According to r2SCAN+U, Cu3CdTi4O12 in No. 204 has a unit cell volume (40 atoms) of 404.8 Å³. At the DFT-PBEsol level, MgPb4Se2Te3 in No. 160 shows a volume of the conventional unit cell (hexagonal axes) of 1178 Å³ and a number of atoms in the cell of 30. According to DFT-r2SCAN, HfNbSn4 in No. 140 has a cell volume of 567.8 Å³ and a number of atoms in the cell of 24. At the DFT-PBEsol level, CsGeSbI6 in No. 149 shows a cell volume V of 435.8 Å³, a number of formula units Z of 1 and a volume per atom of 48.42 Å³. At the DFT-PBE level, ordered AlP0.5Sb0.5 in No. 160 shows a volume of the conventional unit cell (hexagonal axes, 12 atoms) of 303.2 Å³ and a volume per atom of 25.27 Å³. At the r2SCAN+rVV10 level, NbSe2Br2 in P-1 shows a conventional cell volume (10 atoms) of 261.0 Å³ and a volume per atom of 26.10 Å³. At the SevenNet-0 (machine-learned potential) level, Sr2ZrRuO6 in I4/m shows a unit cell volume (20 atoms) of 269.3 Å³. At the r2SCAN+rVV10 level, CaHgSe2 in No. 31 shows a conventional cell volume (Z = 2) of 253.5 Å³. According to DFT-r2SCAN, Ca2Rh3Si in No. 166 has a volume of the conventional unit cell (hexagonal axes) of 307.4 Å³ and a number of atoms in the cell of 18. According to r2SCAN+rVV10, Lu3Al5C6 in P31m has a unit cell volume (14 atoms) of 179.1 Å³. At the DFT-PBEsol level, CsRb2Au3 in No. 123 shows a unit cell volume of 202.5 Å³ and a number of formula units Z of 1. At the DFT-PBE level, PdCoSi4 in P4/mmm shows a volume of the unit cell (6 atoms) of 86.98 Å³ and a volume per atom of 14.50 Å³. According to MACE-MPA-0 (machine-learned potential), magnesium titanate in No. 99 has a cell volume V of 65.62 Å³ and a number of atoms in the cell of 5. According to r2SCAN+rVV10, Zn2TeS in No. 92 has a unit cell volume of 392.2 Å³ and a number of formula units Z of 4. At the DFT-PBEsol level, NaBeAs in No. 194 shows a volume of the conventional unit cell of 110.9 Å³ and a number of formula units Z of 2. At the r2SCAN+rVV10 level, Sn3Sb4 in No. 215 shows a unit cell volume (7 atoms) of 239.5 Å³. At the DFT-r2SCAN level, LiMgNi3Al2 in I4mm shows a unit-cell volume of 181.7 Å³ and a number of formula units Z of 2. According to DFT-r2SCAN, hcp rhenium has a cell volume (2 atoms) of 29.36 Å³ and a volume per atom of 14.68 Å³. According to DFT-PBEsol, K3VS2Se2 in No. 35 has a unit-cell volume of 913.9 Å³ and a number of formula units Z of 2. According to MACE-MPA-0 (machine-learned potential), W4Fe in I4/m has a unit-cell volume (Z = 2) of 152.1 Å³. According to r2SCAN+rVV10, TiFe3CoAu in No. 160 (remark: doubtful) has a volume of the unit cell (hexagonal axes) of 235.3 Å³, a number of formula units Z of 3 and a volume per atom of 13.07 Å³. According to DFT-r2SCAN, Sc2ThO4 in No. 63 has a unit-cell volume (28 atoms) of 353.6 Å³ and a volume per atom of 12.63 Å³. According to DFT-r2SCAN, Y2Ir5InGa2 in No. 127 has a unit-cell volume of 343.4 Å³, a number of atoms in the cell of 20 and a volume per atom of 17.17 Å³. At the DFT-r2SCAN level, Zn2TaN3 in No. 12 shows a volume of the unit cell of 250.8 Å³ and a number of formula units Z of 4. According to HSE06+D3, BaSr5S3I6 in No. 8 has a unit cell volume (30 atoms) of 1159 Å³ and a volume per atom of 38.63 Å³. At the PET-OMat-S (machine-learned potential) level, rock salt scandium nitride shows a unit cell volume (Z = 4) of 92.23 Å³ and a volume per atom of 11.53 Å³. At the DFT-PBEsol level, LiAlTaP3 in No. 40 shows a volume of the conventional unit cell of 463.5 Å³, a number of atoms in the cell of 24 and a volume per atom of 19.31 Å³. At the DFT-r2SCAN level, Mn8CoNi3Al4 in No. 215 shows a unit cell volume (Z = 1) of 204.5 Å³ and a volume per atom of 12.78 Å³. According to DFT-r2SCAN, cesium sulfate in No. 62 has a unit cell volume (Z = 4) of 568.1 Å³. At the DFT-PBE level, BaZrNi10 in No. 191 shows a volume of the unit cell of 167.0 Å³ and a number of formula units Z of 1. According to PET-OMAD-S (machine-learned potential), CuHg2ScSe4 in Cm has a conventional cell volume of 413.4 Å³, a number of atoms in the cell of 16 and a volume per atom of 25.84 Å³. At the DFT (LDA) level, Pd2CuAu in No. 156 shows a volume of the unit cell of 56.26 Å³ and a number of atoms in the cell of 4.